DFT results

| crystal | space group | case | method | remark | result |
|---|---|---|---|---|---|
| monoclinic MoPtCo | P21/m, #11 | - | GGA-PBEsol | - | average volume per atom 13.4 Å^3/atom |
| orthorhombic Y2Te | Pnma, #62 | - | r2SCAN+rVV10 | - | g(EF) 0.70 per eV per atom |
| Ca2MgN | R-3m | - | r²SCAN | - | enthalpy of formation -0.64 eV per atom |
| rhombohedral AgAlSe2 | R-3m, #166 | (01-15) facet, outermost layer a half-occupied layer of Ag, subsurface Se, from the bulk band edges | HSE | - | VBM depth below vacuum 6.19 eV |
| CuZnF4 | C2/c | - | r²SCAN | - | bulk modulus B 67 GPa |
| orthorhombic Sr6IrPt | Amm2, #38 | - | r2SCAN+rVV10 | - | unscreened intraband plasma energy 2.46 eV; smallest principal value of unscreened ħω_p 1.92 eV; lowest plasmon energy 6.43 eV; plasmonic quality factor −ε1/ε2 at 633 nm 0.33; solar absorptivity of the opaque material 47 %; visible light transmission (VLT) through a 10 nm film 43 % |
| tetragonal Pd9AgZn2 | P4/mmm, #123 | - | r²SCAN | - | g(EF) 0.94 per eV per atom |
| orthorhombic MnCoNi6 | Pmm2, #25 | uniaxial strain ε = +1.5% along [001] | LDA | - | near-Fermi-level density of states (DOS, window half-width ≈ 0.2 eV) 1.133 states/eV per atom; spin polarisation of the electronic states near the Fermi level -60.64 %; largest on-site spin moment 3.282 μB |
| rhombohedral Sc4CuZn2Al | R-3m, #166 | - | r²SCAN | - | volume-normalised absorption cross-section of a small spherical particle in water over 400–700 nm 17 μm²/μm³; volume-normalised absorption cross-section of a small spherical particle in water over 700–1350 nm 7.1 μm²/μm³ |
| triclinic InPuO4(OH)2 | P-1, #2 | - | r²SCAN | - | modulus of the Pu atomic spin moment with SO coupling 0.93 μB |
| orthorhombic Hf2N2S | Immm, #71 | nitrogen monovacancy, optimal growth conditions for forming the defect | r2SCAN with HSE06 band edges | - | defect formation enthalpy with the Fermi energy at midgap 0.87 eV |
| Al2CrO5 | C2/c | - | r2SCAN+U | - | magnetization 0.32 T |
| orthorhombic Sc2AlB2 | Cmmm, #65 | - | r²SCAN | - | 3d-projected local density of states at the Fermi level per eV per scandium atom 0.42; 3p-projected local density of states at the Fermi level per eV per aluminum atom 0.15; 2p-projected local density of states at the Fermi level per eV per boron atom 0.13 |
| orthorhombic LaTiO3 | Pnma, #62 | bands: r2scan, kelvin: 600 | r2SCAN+DMFT on the frontier bands at 600 K | - | instantaneous m_loc along one axis (DMFT, frontier bands) 1 μB |
| tetragonal HfTaNb | I4mm, #107 | - | r²SCAN | - | calculated energy gap 0.00 eV |
| SrLa2Mg3 | P4/mmm | - | r²SCAN | - | g(EF) 0.84 per eV per atom |
| orthorhombic HgUO4 | Cmmm, #65 | - | r²SCAN | - | bulk modulus B 74 GPa |
| Tl2Ra3O5Cl2 | I4/mmm | - | r²SCAN | - | number of 3p electrons per chlorine atom in filled states 5.7; Cl 3p-band center vs. EF (occupied states) -3.14 eV |
| monoclinic MgMn4Cr2O12 | C2, #5 | - | r2SCAN+U+rVV10 | - | magnetization 1.03 T |
| orthorhombic SrCa3Sn2 | Pmc21, #26 | (001) facet, outermost layer Ca, subsurface Ca and Sn, from the bulk band edges | HSE | - | VBM depth below vacuum 2.70 eV |
| KIBr2 | R-3m | - | r²SCAN | - | average volume per atom 48.7 Å^3/atom |
| CdSe1−xTex (x = 0.25) | P63mc, #186 | chemically disordered alloy | r2SCAN+rVV10 | - | ⟨dNN(Cd–Se)⟩ 2.65 Å; ⟨dNN(Cd–Te)⟩ 2.80 Å |
| monoclinic LaY2N3 | C2/m, #12 | - | r2SCAN with spin–orbit coupling | The undoped crystal's own electrons and holes change the coefficient by 10 μV/K or more up to 10¹⁸ per cm³ at 600 K and up to 10¹⁹ at 900 K, and the second set's often at heavier doping and lower temperature too. Those values, of which some even have their sign reversed, hang on the gap, and on giving electrons and holes the same relaxation time. r2SCAN usually makes a gap too narrow. HSE06 gives these bands a gap of 1.04 eV | conductivity-to-relaxation-time ratio (undoped, most conductive direction, 300 K) 4e-05 ×10¹⁸ per Ω m s; conductivity-to-relaxation-time ratio (undoped, most conductive direction, 600 K) 0.045 ×10¹⁸ per Ω m s; conductivity-to-relaxation-time ratio (undoped, most conductive direction, 900 K) 0.61 ×10¹⁸ per Ω m s; intrinsic conductivity per relaxation time σ/τ at 300 K along the second most conductive axis 3.9e-05 ×10¹⁸ per Ω m s; intrinsic conductivity per relaxation time σ/τ at 600 K along the second most conductive axis 0.043 ×10¹⁸ per Ω m s; intrinsic conductivity per relaxation time σ/τ at 900 K along the second most conductive axis 0.61 ×10¹⁸ per Ω m s |
| cubic ZrW2O8 | P213, #198 | free holes | HSE06 with spin–orbit coupling | The holes are so heavy that they may hop rather than move in bands, which the calculation assumes | maximum power factor divided by relaxation time at 300 K 9.7 ×10¹⁰ W/(m K² s); maximum power factor divided by relaxation time at 600 K 9.3 ×10¹⁰ W/(m K² s); maximum power factor divided by relaxation time at 900 K 8.1 ×10¹⁰ W/(m K² s) |